Calculated properties

Calculations on CrSbSe2 (R-3m) with r2SCAN+SOC yield an orbital moments (spins along a, Se) of 0.003 μB. Calculations on BaY6Si3B6O24F2 (P3m1) with r2SCAN (remark: signs depend on the cell's orientation) yield an electrons' part of the Pockels coefficient (r33) of -1.48 pm/V, an electrons' part of the Pockels coefficient (r51) of 0.74 pm/V, an electrons' part of the Pockels coefficient (r13) of 0.71 pm/V and an electrons' part of the Pockels coefficient (r22) of -0.15 pm/V. Calculations on ScIr5Ga4 (P4/mmm) with r2SCAN yield an interband ε2 (3 eV) of 14 and an interband ε2 (5 eV) of 10. Calculations on CaIn4Bi2 (C2/m) with HSE06 yield a lowest optical phonon at the zone centre (negative if imaginary) of 35.78 cm⁻¹. Calculations on HgSnF6 (R-3) with PBEsol yield a lowest optical phonon at the zone centre (negative if imaginary) of 88.37 cm⁻¹, a mean electronic relative permittivity of 2.635 and a long-wavelength refractive index (mean over directions) of 1.623. Calculations on Mn on Hf's site in CaHfS3 (Pnma) with r2SCAN with HSE06 band edges (remark: further charges may be stable) yield an emission width at 300 K (electron capture at charge -1) of 0.41 eV. Calculations on TiNbMoCu (Pmmm) (+1.5% biaxial strain in the (001) plane) with vdW-DF2 yield a theoretical band gap of 0.00 eV. Calculations on BiAsN (C2/m) with r2SCAN+rVV10 (remark: elastically unstable) yield an elastic constant (C11) of 120 GPa, an elastic constant (C12) of -3.9 GPa, an elastic constant (C13) of -0.7 GPa, an elastic constant (C22) of 115 GPa, an elastic constant (C23) of -0.6 GPa and an elastic constant (C33) of 15.7 GPa. With r2SCAN, we obtain for La2CuAlS5 (Cmc21) a vibrational free energy (50 K) of 37 meV/atom, a vibrational free energy (100 K) of 34 meV/atom, a vibrational free energy (200 K) of 17 meV/atom, a vibrational free energy (298 K) of -10 meV/atom, a vibrational free energy (600 K) of -133 meV/atom and a vibrational free energy (1000 K) of -356 meV/atom. Calculations on Nb2WO6 (P42/mnm) with optB86b-vdW yield a density of 7.42 g/cm³, an energy above competing phases of 80 meV/atom and a states at Fermi level of 0.50 per eV per atom. Calculations on Mg2ZnAl2 (P4/mbm) with r2SCAN yield an electrons per atom (filled shells, Zn 3d) of 9.9, a band centre from the Fermi level (filled shells, Zn 3d) of -7.81 eV, an electrons per atom (filled shells, Al 3p) of 3.2 and a band centre from the Fermi level (filled shells, Al 3p) of -3.14 eV. With PET-OMat-S (machine-learned potential), we obtain for AgAuNiIn (P3m1) a bulk modulus of 92 GPa. Calculations on PrNi2Sb2 (P4/nmm) with r2SCAN yield an energy of formation of -0.69 eV/atom. Calculations on GdB3O6 (C2/m) with r2SCAN (remark: without LO-TO splitting) yield a top optical phonon of 1512 cm-1. Calculations on Ba2CaLaS4 (P2/m) with r2SCAN+rVV10 yield a field gradient Vzz (Ca) of 0.56 ×10²¹ V/m², a field gradient's asymmetry (Ca) of 0.53, a quadrupole coupling size (Ca) of 0.551 MHz, a highest NQR line (Ca) of 0.115 MHz, a field gradient Vzz (La) of 3.75 ×10²¹ V/m² and a field gradient's asymmetry (La) of 0.38. Calculations on Y4CP (C2/c) with r2SCAN+rVV10 yield an elastic constant (C11) of 135 GPa, an elastic constant (C12) of 32.1 GPa, an elastic constant (C13) of 34.0 GPa, an elastic constant (C22) of 89.1 GPa, an elastic constant (C23) of 25.2 GPa and an elastic constant (C33) of 157 GPa. With r2SCAN+U, we obtain for Fr2UBr6 (Fm-3m) a site moments (U) of 1.96 μB. Calculations on Na2BaFeV2O8 (C2/m) with r2SCAN+U yield a net moment of 0.29 μB/atom. Calculations on Mg5Pd4In4 (I4/m) with r2SCAN yield a states at the Fermi level per eV per atom of its element (Pd 4d) of 0.13, a states at the Fermi level per eV per atom of its element (In 5s) of 0.12 and a states at the Fermi level per eV per atom of its element (In 5p) of 0.37. Calculations on NaMoF6 (C2/m) with HSE06 yield a sizes of the largest moments within atomic spheres (Mo) of 0.53 μB. With r2SCAN, we obtain for Dy3Ni6Ga2 (Im-3m) (remark: without LO-TO splitting) a top optical phonon of 265 cm-1. Calculations on Dy2CuGe4O12 (P-1) with r2SCAN and HSE06 yield a static permittivity of 8.2. With r2SCAN with HSE06 band edges, we obtain for Cu on Al's site in CuAl3P2Se2 (P-4m2) (site 1d at 0 0 0.5, in the growth that favours it most) (remark: further charges may be stable) a formation energy with Fermi level at valence band top (charge -2) of 2.73 eV. With r2SCAN, we obtain for Nb3AsSe3 (P63/m) an elongation of the equilibrium shape of 1.02, a flatness of the equilibrium shape of 1, a mean surface energy of the equilibrium shape of 0.78 J/m², a formation energy of a 5 nm particle of -0.827 eV per atom and a sphericity of the equilibrium shape of 0.92.